First-principles data

[DFT-r2SCAN] Sc₂Au₂GeSi [No. 6]: hull distance = 38 meV/atom, cohesive energy (E_coh) = 4.67 eV per atom, crystallographic density D_x = 8.17 g/cc, ΔE_f with SOC = -0.793 eV per atom
[DFT-r2SCAN] BiAlTaO6 [P312]: ΔH_f = -2.43 eV per atom
[r2SCAN+DMFT at 600 K with a fixed double counting] ScNiSi [No. 62]: change in resistivity ρ on lowering the assumed scattering rate from Γ to Γ/10 = 89 %
[DFT-PBEsol] CuS [No. 186]: lowest zone-centre optic mode frequency (negative when imaginary) = 24.44 1/cm